DFT results

Measurements on NiF2 (P42/mnm) find a Debye temperature of 461.9 K (rutile, 300 K, from elastic constants, from Hill average sound velocities at room temperature, ultrasonic pulse). Calculations on rutile NiF2 (P42/mnm) with HSE06 yield a Debye temperature of 466 K.

With r2SCAN+rVV10, we obtain for EuMnBi2 (I4/mmm) (remark: metallic, and in good metals electrons carry most of the heat) a Debye temperature of 191 K and a minimum lattice thermal conductivity of 0.39 W/(m K).